DFT results

Within r2SCAN+U, Na2TiCl4 (space group Pbam) is found to have an average spin moment per Ti atom including induced moments of 2 μ_B. Al on Ga's site next to Zn on Ga's site in beta-Ga2O3 (space group C2/m) was studied in PBE0, where its binding energy for Al_Ga⁰ + Zn_Ga¹⁺ → (Al_Ga-Zn_Ga)¹⁺ (positive = bound) equals 0.03 eV, its binding energy for Al_Ga⁰ + Zn_Ga⁰ → (Al_Ga-Zn_Ga)⁰ (positive = bound) equals 0.00 eV and its binding energy for Al_Ga⁰ + Zn_Ga¹⁻ → (Al_Ga-Zn_Ga)¹⁻ (positive = bound) equals 0.03 eV.